CaZnRuSi2 (I-4m2)
functional: MACE-MPA-0 (machine-learned potential)
unit-cell volume: 169.6 Å³
number of atoms in the cell: 10

CaCl$_{2}$ (Fm$\bar{3}$m)
functional: r2SCAN+rVV10
unit-cell volume (Z = 4): 295.9 Å³

Hf$_{4}$Pt$_{4}$InSb$_{3}$ (P$\bar{4}$3m)
functional: r2SCAN
unit-cell volume: 258.1 Å³
number of formula units Z: 1

SbCr$_{2}$AlO$_{6}$ (R3)
functional: PBEsol
unit-cell volume (hexagonal axes): 312.5 Å³
number of formula units Z: 3

ZrAuZnGa (Pmmm)
functional: r2SCAN
unit-cell volume (4 atoms): 69.12 Å³

elpasolite Cs$_{2}$AgBiBr$_{6}$
functional: PET-OMat-S (machine-learned potential)
unit-cell volume: 1513 Å³
number of formula units Z: 4

CsFeO$_{2}$ (Ima2)
functional: r2SCAN+U
unit-cell volume: 900.0 Å³
number of atoms in the cell: 48
volume per atom: 18.75 Å³

Ba$_{5}$Sb$_{4}$ (Cmce)
functional: r2SCAN
unit-cell volume (36 atoms): 1498 Å³
volume per atom: 41.61 Å³